First-principles data

Rb₂ZrClI₄Br (I4mm, tetragonal) by HSE06 hybrid DFT => heat of formation -1.63 eV/atom
Ba-Pd-Pt-Al compound Ba₂PdPt₃Al₄ (P4̄m2, tetragonal) by r2SCAN meta-GGA => principal component of the electric field gradient at the barium site 1.52 ×10²¹ V/m², EFG asymmetry parameter η at the Ba site 0.79, absolute value of eQV_zz/h at the barium nucleus 8.65 MHz, highest pure quadrupole resonance frequency of barium 4.75 MHz, principal component of the electric field gradient at the palladium site 12.5 ×10²¹ V/m², EFG asymmetry parameter η at the Pd site 0.00
RbH₃P₂O₆ (P1̄, triclinic) by r2SCAN meta-GGA => high-frequency dielectric constant 2.37, ionic contribution to the dielectric constant 5.59, optical index n 1.54, birefringence 0.027, reflectance R (hν < E_g) 0.045, electronic polarizability α_e 11.9 Å³ per formula unit
iron gallium boride (Fe₆Ga₂B) (P6̄2m, hexagonal) by GGA-PBEsol => electronic mean free path λ at T = 300 K weighted by contribution to the current 9.0 nm, spin polarisation of the current towards the majority spin 89 %
1T-ZrS₂, substitutional nickel on the zirconium site by r²SCAN+rVV10 with HSE06 band edges (remark: further charges may be stable) => zero-phonon transition energy for hole capture by the q = -2 defect 0.89 eV, relaxation energy E_rel (hole capture, initial charge -2) 0.62 eV, ⟨ħω⟩ (h⁺ capture, initial q = -2) 24 meV, lower bound on the Huang–Rhys factor S for hole capture in charge state -2 25.7, classical barrier height E_b for nonradiative h⁺ capture at q = -2 0.03 eV
Ta4W3Al (Pmmm) by EAM (force field) => cell volume per atom 17.2 A^3/atom
barium rhodium gold nitride (Ba₂RhAuN) (P4/mmm, tetragonal) by r²SCAN+rVV10 => 5d-projected local density of states at the Fermi level per eV per barium atom 0.46, 4d-projected local density of states at the Fermi level per eV per rhodium atom 0.42, 5d-projected local density of states at the Fermi level per eV per gold atom 0.029, 2p-projected local density of states at the Fermi level per eV per nitrogen atom 0.24
rubidium nickel fluoride (Rb₂NiF₆) (Fm3̄m, cubic) by r2SCAN meta-GGA => κ_ph,a (300 K, r2SCAN BTE) 1.40 W/mK, lattice thermal conductivity along the b axis at 300 K (BTE, r2SCAN) 1.40 W/mK, lattice thermal conductivity along the c axis at 300 K (BTE, r2SCAN) 1.40 W/mK, phonon MFP at 50% of cumulative κ_L at 300 K from the Boltzmann transport equation with r2SCAN 8.3 nm, r2SCAN-BTE orientationally averaged lattice thermal conductivity at 300 K in the isotopically pure limit 1.40 W/mK, Γ_4ph/Γ_total of heat-carrying phonons at 300 K (r2SCAN, BTE) 28.8 %
α-quartz SiO₂, pair made of substitutional carbon on the silicon site and a fluorine interstitial by HSE06 hybrid DFT (remark: some electrons of C_Si–F_i(-3) may be the host's own; C_Si–F_i(-3) may not be converged; C_Si–F_i can rearrange into a lower defect) => total magnetisation (charge state -3) 0 Bohr magnetons
magnesium cadmium telluride (MgCd₃Te₄) (I4̄2m, tetragonal) by HISS => band gap calculated with HISS 2.29 eV, calculated smallest vertical gap relative to the band gap E_g, both from HISS 0.00 eV
Zr2Pt2GaSb (I-42d) by r2SCAN meta-GGA (remark: without LO-TO splitting) => ω_max(Γ) 236 cm-1
cubic SiP₂O₇ (Pa3̄, cubic) by r2SCAN meta-GGA => principal component of the electric field gradient at the silicon site -0.06 ×10²¹ V/m², EFG asymmetry parameter η at the Si site 0.00, principal component of the electric field gradient at the phosphorus site 5.06 ×10²¹ V/m², EFG asymmetry parameter η at the P site 0.00
Rb2KTeH (P4/mmm), +1% uniaxial strain along [100] by DD-PBE0 => calculated E_gap 4.12 eV
K₃Si(NO₃)F₆ (P6₃/mmc, hexagonal) by r2SCAN meta-GGA => frequency of the strongest IR mode 1390 cm-1, maximum IR mode intensity 1690 km/mol, sum of infrared (IR) band intensities 4222 km/mol, highest LO frequency of the IR-active modes 1429 cm-1
Sc₈AsTe₄Se₃ (R3̄m, rhombohedral) by r2SCAN meta-GGA => maximum ρλ over the transport axes 48.3 ×10⁻¹⁶ Ω m²
orthorhombic SiAs₂, substitutional oxygen on the arsenic site, 4g (0.17, 0.29, 0), in the defect's most favourable growth limit by r²SCAN+rVV10 with HSE06 band edges => defect formation energy of the +1 charge state for E_F at the valence band edge 2.21 eV, defect formation energy of the 0 charge state for E_F at the valence band edge 2.56 eV, defect formation energy of the -1 charge state for E_F at the valence band edge 3.52 eV
La-Pd-Zn compound La₂Pd₅Zn₅ (Pmmm, orthorhombic) by r2SCAN meta-GGA => volume-normalized absorption cross section of a small nanosphere in water (400–700 nm) 24 μm²/μm³, volume-normalized absorption cross section of a small nanosphere in water (700–1350 nm) 5.0 μm²/μm³
Zr₂N₂Po (P6₃/mmc, hexagonal) by r2SCAN meta-GGA => phonon MFP at 50% of cumulative κ_L at 300 K from the Boltzmann transport equation with r2SCAN 34.2 nm, Γ_4ph/Γ_total of heat-carrying phonons at 300 K (r2SCAN, BTE) 4.4 %
cesium cerium yttrium selenide (Cs₃Ce₂YSe₆) (C2/m, monoclinic) by r²SCAN+rVV10 => cell volume per atom 34.0 A^3/atom
KNi2In9 (P6/mmm) by r2SCAN meta-GGA => unscreened intraband plasma energy 3.95 eV, minimum Drude plasma frequency over polarization directions 3.49 eV, first (lowest) plasmon energy 11.56 eV, plasmonic FOM (−Re ε/Im ε) at 633 nm 0.53, total solar absorptance of an opaque surface 32 %, light transmittance τ_v of a 10 nm layer 18 %
BeSnP2 (I-42d), Sb on Sn's site by r²SCAN with HSE06 band edges => unpaired electron number in the q = +1 state 0.00, unpaired electron number in the q = 0 state 1, unpaired electron number in the q = -1 state 0.00
Fe-Cu-Al compound Fe₂CuAl (I4/mmm, tetragonal) by r2SCAN meta-GGA => volume-normalized absorption cross section of a small nanosphere in water (400–700 nm) 21 μm²/μm³, volume-normalized absorption cross section of a small nanosphere in water (700–1350 nm) 5.3 μm²/μm³
Li2Ga (Cmcm), +2% uniaxial strain along [010] by GGA-PBEsol (remark: without LO-TO splitting) => ω_max(Γ) 418 cm-1
Cs₂CeP₂S₇ (C2, monoclinic) by r²SCAN+rVV10 => S 3p electron count per atom (filled states) 4.7, centroid of the occupied S 3p PDOS (E_VBM = 0) -3.12 eV